Ca2BiNbO6 (C2/m), -1% uniaxial strain along [010] by HSE06 => longest distance from Ca to its first shell of neighbours 2.414 Å, mean transverse strain 0.263 %